DFT results

Crystal; Symmetry; Case; Theory; Phonon frequency below which 50% of the heat is carried for a grain size of 100 nm [1/cm]; Phonon frequency below which 90% of the heat is carried for a grain size of 100 nm [1/cm]
CuZn2F6; P21/c; at 300 K; r2SCAN; 65; 174
BiMgIrO6; No. 163; temperature: 300 K; r2SCAN; 84; 194
AgCuHgSnS4; No. 82; temperature: 300 K; r2SCAN; 29; 97
Rb2NiF6; No. 225; temperature: 300 K; r2SCAN+U; 47; 85
CoMn(PO4)2; No. 11; temperature: 600 K; r2SCAN+U; 81; 245
Nd2TeS2; P-3m1; at 600 K; r2SCAN+rVV10; 57; 115
SrGeIrO6; No. 163; temperature: 300 K; r2SCAN; 74; 167
Ca4Al2Si2O11; No. 5; temperature: 600 K; r2SCAN; 110; 521
BaGdCuTe3; No. 63; temperature: 600 K; r2SCAN+rVV10; 38; 95
BSeF; No. 160; temperature: 300 K; r2SCAN+rVV10; 90; 175
SrAs; No. 189; temperature: 300 K; r2SCAN+rVV10; 71; 127
Ag2HgSnTe3S; No. 8; temperature: 300 K; r2SCAN+rVV10; 19; 70
Zn3Al2SeS5; No. 146; temperature: 600 K; r2SCAN; 52; 119
LiInS2; No. 33; temperature: 300 K; r2SCAN; 50; 105
Y3O3S; No. 148; temperature: 600 K; r2SCAN; 86; 186
Li3BS3; No. 62; temperature: 300 K; r2SCAN; 57; 131
Rb2TcF6; P-3m1; at 300 K; r2SCAN; 53; 232
3R-WSe2; R3m; at 600 K; r2SCAN+rVV10; 80; 121
Tb2CuGe4O12; No. 2; temperature: 300 K; r2SCAN; 64; 233
perovskite SmRhO3; -; temperature: 600 K; r2SCAN; 82; 310
K2SiP2; No. 72; temperature: 300 K; r2SCAN+rVV10; 71; 333
Ba4TeSe3; Pmmm; at 600 K; r2SCAN+rVV10; 51; 88
K2Sm2IrO7; No. 167; temperature: 600 K; r2SCAN; 50; 148
CrF4; No. 15; temperature: 300 K; r2SCAN+U+rVV10; 68; 441
Y3In3TiS8; No. 166; temperature: 300 K; r2SCAN+rVV10; 113; 240
Cu3NbSeS3; R3m; at 600 K; r2SCAN; 45; 70
PtP2O7; No. 14; temperature: 300 K; r2SCAN; 68; 173